{"compound": "TiScSrBaO6", "space_group": "No. 216", "method": "PBEsol", "unit cell volume [Å³]": 520.5, "number of formula units Z": 4}
{"compound": "nickel metasilicate", "space_group": "No. 161", "method": "PET-OMat-S (machine-learned potential)", "cell volume (hexagonal axes) [Å³]": 260.2, "number of atoms in the cell": 30}